DFT results

Within hybrid DFT (HSE06), Ba2MnAlTe5 in No. 36 is found to have a theoretical band gap in one spin channel of 1.95 eV.